CeCu6O8Br (Fm-3m) by r²SCAN => net magnetic moment μ 0.06 μB per atom